{"compound": "K2LaPmTe4", "space_group": "P2/m", "method": "r2SCAN+rVV10", "effective mass of holes in the a direction [m_e]": 0.49, "hole effective mass along the b axis [m_e]": 0.49, "mh* (⊥ ab plane) [m_e]": 2.2}
{"compound": "In4CuO7", "space_group": "C2/m", "method": "PBEsol+DMFT", "largest lasting magnetic moment of any d shell in the paramagnetic regime [Bohr magnetons]": 0.256, "maximum equal-time d-shell moment [Bohr magnetons]": 0.835, "quasiparticle mass renormalization": 1.937}